First-principles data

cubic CaLaZn₄ (F4̄3m, no. 216) by r2SCAN -> unit cell volume 487.9 Å³, number of formula units Z 4
monoclinic Bi₃InSe₆ (P2₁/m, no. 11) by PET-OMat-S (machine-learned potential) -> unit cell volume 672.3 Å³, number of formula units Z 2
cubic CaPdBi (F4̄3m, no. 216) by PBEsol -> unit cell volume 300.1 Å³, number of atoms in the cell 12
orthorhombic ZrVSiGe (Pmm2, no. 25) by PET-MAD-S 1.6 (machine-learned potential) -> unit cell volume (Z = 2) 130.5 Å³
cubic BiPdSe (P2₁3, no. 198) by r2SCAN -> unit cell volume 274.2 Å³, number of atoms in the cell 12, volume per atom 22.85 Å³
rhombohedral ScGaIn₂O₆ (R3, no. 146) by PBE -> unit cell volume (hexagonal axes) 361.8 Å³, number of formula units Z 3, volume per atom 12.06 Å³
CsCdInF6 (Imma) by r2SCAN -> unit cell volume 694.8 Å³, number of atoms in the cell 36
trigonal RbGaSbH (P3m1, no. 156) by r²SCAN+D3(BJ) -> unit cell volume 102.8 Å³, number of formula units Z 1
InAgS (Cmme) by LDA -> unit cell volume 330.2 Å³, number of atoms in the cell 12, volume per atom 27.52 Å³
triclinic ZnAlGaSe₂STe (P1, no. 1) by HSE06 -> unit cell volume 177.2 Å³, number of formula units Z 1, volume per atom 25.31 Å³
Hf3Zr3FeSb2 (P-62m) by PBEsol -> unit cell volume (9 atoms) 182.6 Å³
rhombohedral Na₂TaNbO₆ (R3, no. 146) by PET-OMat-S (machine-learned potential) -> unit cell volume (hexagonal axes) 403.5 Å³, number of formula units Z 3, volume per atom 13.45 Å³
NZP-type RbHf₂(PO₄)₃ by r2SCAN -> unit cell volume (hexagonal axes, Z = 6) 1585 Å³
trigonal InGaPAs (P3m1, no. 156) by optB88-vdW -> unit cell volume 101.8 Å³, number of formula units Z 1
orthorhombic Al₂Cu (Immm, no. 71) by MACE-MPA-0 (machine-learned potential) -> unit cell volume (6 atoms) 87.47 Å³, volume per atom 14.58 Å³
Pt4TiGa3Ge4 (P-43m) by r²SCAN+SOC -> unit cell volume (12 atoms) 211.6 Å³
tetragonal Gd₂TiAlO₆ (P4/mmm, no. 123) by PBEsol -> unit cell volume 108.7 Å³, number of formula units Z 1
CaCuSb (F-43m) by PBEsol -> unit cell volume (12 atoms) 266.1 Å³, volume per atom 22.18 Å³
tetragonal Ca₂Au₂Pb (P4/mbm, no. 127) by PBE -> unit cell volume (10 atoms) 256.7 Å³
orthorhombic Au₂BiScSe₄ (Amm2, no. 38) by vdW-DF-cx -> unit cell volume (Z = 2) 425.1 Å³
monoclinic BaSrIrAl (Cm, no. 8) by HSE06 -> unit cell volume 280.9 Å³, number of formula units Z 2
tetragonal Rh₂HfIn (I4/mmm, no. 139) by r2SCAN -> unit cell volume (8 atoms) 132.7 Å³, volume per atom 16.59 Å³
cubic CaHgNi₄ (F4̄3m, no. 216) by HSEsol (remark: doubtful: the cells may be in different spin or electronic states, so their differences needn't come from the stated change) -> unit cell volume 335.6 Å³, number of formula units Z 4
rhombohedral Cu₂InAlO₄ (R3̄m, no. 166) by MACE-MPA-0 (machine-learned potential) -> unit cell volume (hexagonal axes) 294.6 Å³, number of formula units Z 3, volume per atom 12.27 Å³